Simulation summary

BiMgO2F (space group #99) (at 600 K) was studied in r2SCAN+rVV10, where its median free path (heat carriers) equals 20 nm, its median speed (heat carriers) equals 2.4 km/s and its median lifetime (heat carriers) equals 8.3 ps.
DyFeO3 orthoferrite (at 300 K) was studied in r2SCAN+U, where its median free path (heat carriers) equals 52 nm, its median speed (heat carriers) equals 2.9 km/s and its median lifetime (heat carriers) equals 16 ps.
Sr3LaRhO6 (space group #167) (at 300 K) was studied in r2SCAN meta-GGA, where its median free path (heat carriers) equals 20 nm, its median speed (heat carriers) equals 2.7 km/s and its median lifetime (heat carriers) equals 6.7 ps.
Within r2SCAN meta-GGA, CrVO4-type TlPO4 (at 300 K) is found to have a median free path (heat carriers) of 10 nm, a median speed (heat carriers) of 2.1 km/s and a median lifetime (heat carriers) of 5.9 ps.
Within r2SCAN meta-GGA, Zn2AlAsO6 (space group #15) (at 600 K) is found to have a median free path (heat carriers) of 50 nm, a median speed (heat carriers) of 3.7 km/s and a median lifetime (heat carriers) of 9.4 ps.
Within r2SCAN meta-GGA, Rb2Ni3S4 (space group Fmmm) (at 300 K) is found to have a median free path (heat carriers) of 12 nm, a median speed (heat carriers) of 2.0 km/s and a median lifetime (heat carriers) of 7.0 ps.
Within r2SCAN+rVV10, SrLa2Se4 (space group I-42d) (at 300 K) is found to have a median free path (heat carriers) of 13 nm, a median speed (heat carriers) of 2.1 km/s and a median lifetime (heat carriers) of 6.2 ps.
Within r2SCAN+U+rVV10, Cs3Mo2Cl9 (space group #194) (at 300 K) is found to have a median free path (heat carriers) of 14 nm, a median speed (heat carriers) of 1.5 km/s and a median lifetime (heat carriers) of 7.9 ps.
K2AgAs (space group Cmcm) (at 300 K) was studied in r2SCAN+rVV10, where its median free path (heat carriers) equals 12 nm, its median speed (heat carriers) equals 1.7 km/s and its median lifetime (heat carriers) equals 6.6 ps.
Within r2SCAN+U, GdMnGe2O7 (space group Cmme) (at 300 K) is found to have a median free path (heat carriers) of 50 nm, a median speed (heat carriers) of 3.0 km/s and a median lifetime (heat carriers) of 16 ps.
Within r2SCAN meta-GGA, BaMgSi (space group Pnma) (at 300 K) is found to have a median free path (heat carriers) of 33 nm, a median speed (heat carriers) of 2.3 km/s and a median lifetime (heat carriers) of 12 ps.